Crystal; Space group; Theory; Result
TaSiC2; Pmm2, #25; DFT (PBEsol); volume of the unit cell (Z = 1) 45.71 Å³
NaNSiO; R3m; LAK; volume of the unit cell (hexagonal axes, 12 atoms) 197.5 Å³